La2CuSi2 (No. 12)
functional: r2SCAN meta-GGA
stiffness matrix element C46: -7.2 GPa